First-principles data

With SOGGA, we obtain for Pd3Co4Fe [I4/mmm, No. 139] a magnetic moment of 1.35 μB per atom.

With revPBE0, we obtain for Pb4SnSeTe4 [C2/m, No. 12] a volume of 33.7 Å³ per atom.

With r2SCAN with HSE06 band edges, we obtain for N incorporated on the S sublattice in CdAg2SiS4 [Pmn2_1, No. 31] (Wyckoff site 2a, (x, y, z) = (0, 0.39, 0.87), atomic chemical potentials minimizing the defect formation energy) a formation energy with Fermi level at valence band top (charge +1) of 3.33 eV, a formation energy with Fermi level at valence band top (charge 0) of 2.87 eV and a formation energy with Fermi level at valence band top (charge -1) of 3.59 eV.

With mBEEF, we obtain for BiSc2Sb [P3m1, No. 156] (4/4 superlattice) (remark: doubtful: it includes the strain energy of another functional's geometry) a formation energy of -0.90 eV per atom.

With Boltzmann equation in r2SCAN+U, we obtain for Ni2AsO4F [Cc, No. 9] (temperature: 300) (remark: without scattering by spins) a mean lattice thermal conductivity at 300 K by the Boltzmann equation in r2SCAN+U of 4.55 W/(m K), a lattice thermal conductivity in its worst direction at 300 K by the Boltzmann equation in r2SCAN+U of 4.05 W/(m K) and a ratio of the best direction's lattice thermal conductivity to the worst's at 300 K by the Boltzmann equation in r2SCAN+U of 1.19.

With r²SCAN, we obtain for Cu2LaNaP2 [P-3m1, No. 164] an absorption of a small sphere in water (400 to 700 nm) of 11 μm²/μm³ and an absorption of a small sphere in water (700 to 1350 nm) of 2.5 μm²/μm³.

Calculations on MnNiNa2O4 [P2/m, No. 10] with r2SCAN+U yield a formation energy of -1.78 eV per atom.

Calculations on Li6NBr3 [P21/c] with r²SCAN yield an elastic constant (C11) of 52.6 GPa, an elastic constant (C12) of 13.5 GPa, an elastic constant (C13) of 20.3 GPa, an elastic constant (C22) of 47.4 GPa, an elastic constant (C23) of 21.0 GPa and an elastic constant (C33) of 28.3 GPa.

With r²SCAN, we obtain for Ga4NiCoY2 [Amm2, No. 38] a mean Bader charge (Y) of 1.63 e, a mean Bader charge (Co) of -0.81 e, a mean Bader charge (Ni) of -0.88 e and a mean Bader charge (Ga) of -0.39 e.

Calculations on Pt6RuNi [C2/m, No. 12] with r2SCAN with spin–orbit coupling yield a spin magnetisation of 0.43 T.

Calculations on W2Li2O7 [P-1, No. 2] (at T = 600 K) with r²SCAN yield a frequency below which heat is carried (50%) of 41 cm-1 and a frequency below which heat is carried (90%) of 168 cm-1.

With r²SCAN, we obtain for Rb2K2Hg2O [C2/m] a states at the Fermi level of 0.28 per eV per atom.

Calculations on the (010) surface of TaHf2Mg2LiN6 [Fddd, No. 70] with PBEsol yield a surface energy of 1.38 J/m².

Calculations on ordered Cs0.25K0.75Cl [Cmmm, No. 65] (+4.5% biaxial strain parallel to (010)) with PBEsol (remark: without LO-TO splitting) yield a highest zone-center phonon of 165 cm⁻¹.

Calculations on Sn8IrCa2 [P4/mmm, No. 123] with r²SCAN yield a resistivity times mean free path along worst axis of 44.2 ×10⁻¹⁶ Ω m².

Calculations on Ti4Nb3Sn [P4/mmm] with r²SCAN yield an elastic constant (C11) of 178 GPa, an elastic constant (C12) of 89.6 GPa, an elastic constant (C13) of 107 GPa, an elastic constant (C33) of 160 GPa, an elastic constant (C44) of 64.9 GPa and an elastic constant (C66) of 33.9 GPa.